Computed values

## MnPtSbO6 (Pc, #7)
r2SCAN+U and HSE06 results
frequency of the strongest IR mode: 557 cm-1
integrated IR intensity (strongest peak): 796 km/mol
summed IR intensity ΣI_IR: 6911 km/mol
ω_LO,max: 783 cm-1

## Ag6Zn5Al (Cmmm, #65)
r2SCAN results
ratio of absorption cross-section to particle volume for a small sphere suspended in water at wavelengths of 400 to 700 nm: 18 μm²/μm³
ratio of absorption cross-section to particle volume for a small sphere suspended in water at wavelengths of 700 to 1350 nm: 1.6 μm²/μm³